Crystal; Symmetry; Functional; Result
monoclinic MnAlTe4; P2/m; r2SCAN+rVV10; EF-referenced center of mass of the occupied Te 5p partial DOS -2.55 eV
monoclinic Ce2Cr2Si2C; C2/m; r2SCAN meta-GGA; "EF-referenced center of mass of the occupied Si 3p partial DOS -2.61 eV; 2p orbital population per C atom (occupied states) 3.1; EF-referenced center of mass of the occupied C 2p partial DOS -3.04 eV"